Simulation summary

Formula & Method & Remark & Result & lab value \\
\hline
rhombohedral NaErS2(10-11) grown on orthorhombic Ca2Ge(001) & r2SCAN+rVV10 with HSE06 band edges & 4f levels left out & VBO (NaErS2 relative to Ca2Ge) -2.87 eV; CBO (NaErS2 relative to Ca2Ge) -0.422 eV & - \\
I-42d MgGeP2(001) on P-4m2 InGaP2(001) [zincblende (100)] & r2SCAN+rVV10 with dielectric-dependent hybrid r2SCAN band edges & not checked against measurements & VBO (MgGeP2 relative to InGaP2) -0.34 eV; CBO (MgGeP2 relative to InGaP2) 0.03 eV & - \\
tetragonal BaTiO3(100) grown on rhombohedral NaTmS2(10-14) & r2SCAN+rVV10 with HSE06 band edges & 4f levels left out & VBO (BaTiO3 relative to NaTmS2) -1.80 eV; CBO (BaTiO3 relative to NaTmS2) -1.68 eV & - \\
monoclinic XeF4(10-2) grown on hexagonal WS2(0001) & r2SCAN+rVV10 with HSE06 band edges & - & VBO (XeF4 relative to WS2) -4.21 eV; CBO (XeF4 relative to WS2) -1.07 eV & - \\
Pbcn MgTe2O5(110) on P63/mmc WSe2(0001) & r2SCAN+rVV10 with HSE06 band edges & - & VBO (MgTe2O5 relative to WSe2) -0.854 eV; CBO (MgTe2O5 relative to WSe2) 1.00 eV & - \\
cubic Si(100) grown on hexagonal ZnO(10-10), fit 4 & r2SCAN+rVV10 with HSE06 band edges & - & VBO (Si relative to ZnO) 2.42 eV; CBO (Si relative to ZnO) 1.01 eV & the interface of ZnO with Si: valence band offset = 3.37 eV (Si's edge is the higher, film, B-doped hydrogenated microcrystalline Si on Al-doped ZnO, corrected for band bending, hard X-ray photoelectron spectroscopy) \\
4H SiC(11-20) on Pnna GeAsSe(001) & r2SCAN+rVV10 with HSE06 band edges & - & VBO (SiC relative to GeAsSe) 0.19 eV; CBO (SiC relative to GeAsSe) 1.05 eV & - \\
P63mc ZnO(11-20) on R-3c Fe2O3(01-12) & r2SCAN+rVV10 with HSE06 band edges & - & VBO (ZnO relative to Fe2O3) -0.44 eV; CBO (ZnO relative to Fe2O3) -1.36 eV & - \\
rhombohedral B(01-12) grown on rhombohedral Al2O3(01-12) & r2SCAN+rVV10 with HSE06 band edges & - & VBO (B relative to Al2O3) 4.89 eV; CBO (B relative to Al2O3) -1.26 eV & - \\
rhombohedral RbHoS2(10-14) grown on cubic HfPdSn(110) & r2SCAN+rVV10 with HSE06 band edges & 4f levels left out & VBO (RbHoS2 relative to HfPdSn) -2.33 eV; CBO (RbHoS2 relative to HfPdSn) 0.25 eV & - \\
orthorhombic Cu2HgSiS4(010) grown on rhombohedral GeSb2Te4(0001) & r2SCAN+rVV10 with HSE06 band edges & - & VBO (Cu2HgSiS4 relative to GeSb2Te4) -1.24 eV & - \\
tetragonal AgGaTe2(103) grown on tetragonal AgInSe2(103), fit 3 & r2SCAN+rVV10 with HSE06 band edges & not checked against measurements & VBO (AgGaTe2 relative to AgInSe2) 0.52 eV; CBO (AgGaTe2 relative to AgInSe2) 0.70 eV & - \\